Computed values

Ag2HgSnTe2S2 [Fmm2]; HSE06 hybrid DFT; calculated band gap: 0.31 eV
NaCeMgCl6 [P-31c]; r²SCAN+U shifted to the HSE06 gap; long-wavelength refractive index: 1.61; ion-clamped dielectric constant: 2.61; index of refraction at 589 nm: 1.63; birefringence Δn at long wavelengths: 0.030; Δn at 589 nm: 0.032; Abbe number: 61